First-principles data

crystal  symmetry  method  absorption cross section per unit volume of a small sphere in water from 400 to 700 nm [μm²/μm³]  absorption cross section per unit volume of a small sphere in water from 700 to 1350 nm [μm²/μm³]
Sc3PtCu2In3  P-62m  r2SCAN  18  5.3
MgAgIn  P-62m  r2SCAN  7.0  2.9
Ca2Pd3Ge2  Pmma  r2SCAN  28  4.4
YZnTe2  Amm2  r2SCAN+rVV10  9.6  10
Mg5NbRh6  Cmmm  r2SCAN  15  6.1
Ti2CBi  P63/mmc  r2SCAN  16  5.4
V7Sn  I4/mmm  r2SCAN  10  3.9
PtCu4Au5  P4/mmm  r2SCAN  26  3.1
PdAs  P63/mmc  r2SCAN  22  3.1
YScNi2  P4/mmm  r2SCAN  21  8.2
Pd4PtSn10  R-3m  r2SCAN  14  5.4
Mg2Pt3Cu2  Cmmm  r2SCAN  18  5.6
NdNi4Si  Cmmm  r2SCAN  20  4.1
Lu2Ni3B6  Cmmm  r2SCAN  18  4.4
Sr2Au3Zn4Sn  P-4m2  r2SCAN  21  4.7
CaZnGa  C2/m  r2SCAN  16  5.1